HgP2 in P21/c by r2SCAN -> cohesive energy 2.41 eV per atom, density ρ 6.26 g cm⁻³, formation enthalpy with spin-orbit coupling -0.022 eV per atom
TlIrF$_6$ in R$\bar{3}$m by r2SCAN -> cohesive energy 3.64 eV per atom, density ρ 6.55 g cm⁻³, formation enthalpy with spin-orbit coupling -1.837 eV per atom
Al$_2$AmSe$_4$ in Cccm by r2SCAN+rVV10 -> cohesive energy 4.33 eV per atom, density ρ 5.68 g cm⁻³, formation enthalpy with spin-orbit coupling -1.306 eV per atom
LaBiSe in P4/nmm by r2SCAN+rVV10 -> cohesive energy 4.84 eV per atom, density ρ 8.07 g cm⁻³, formation enthalpy with spin-orbit coupling -1.670 eV per atom